Simulation summary

Compound & Symmetry & Case & Functional & Remark & Result \\
\hline
Ag2Cu2O3 & I41/amd & - & DFT (PBE) & - & D_calc 6.74 g/cm^3; energy relative to competing phases 16 meV per atom; E_coh 3.42 eV atom⁻¹ \\
cubic Zn3NiO4 & Pm-3m & - & r2SCAN+U & - & D_calc 6.89 g/cm^3; energy relative to competing phases 80 meV per atom \\
trigonal Ba3Zn2Cd & P-3m1 & - & PET-OMAD-S (machine-learned potential) & - & mean atomic volume 33.3 Å³/atom \\
graphite (C) & P6_3/mmc & two-dimensional crystal, 3 layers thick & rev-vdW-DF2 & - & cleaving energy 0.38 J/m² \\
hexagonal SmPdSn & P-62m & - & DFT (PBE) & 4f levels left out & calculated energy band gap 0.00 eV \\
Cu2HfCl4F2 & Fmmm & - & r2SCAN+rVV10 & - & D_calc 3.92 g/cm^3; energy relative to competing phases 94 meV per atom; E_coh 4.38 eV atom⁻¹ \\
cubic K3AuO & Pm-3m & -1.5% (001) biaxial strain, out-of-plane dimension fixed & DFT (r2SCAN) & doubtful & electron effective mass m* 0.38 m₀ \\
orthorhombic LuYAl2O6 & Imm2 & - & DFT (r2SCAN) & - & calculated smallest valence-to-conduction band gap at the same k-point 5.133 eV \\
trigonal Mg2ZnO3 & P-3m1 & ε_[0001] = +2%, uniaxial & rigid-ion Morse (force field) & - & lowest zone-center optical phonon frequency (negative if imaginary) 149.9 cm^-1 \\
NbNi3 & Pmmn & - & DFT (PBEsol) & - & mean density of states in a window of roughly ±0.4 eV centred on EF 0.698 states/eV per atom \\
rhombohedral Mn2AlOsO6 & R3 & - & r2SCAN+U & - & mean atomic volume 10.2 Å³/atom \\
monoclinic NaAsF6 & Cm & - & DFT (r2SCAN) & without LO-TO splitting & highest optical phonon frequency at Γ 680 cm^-1 \\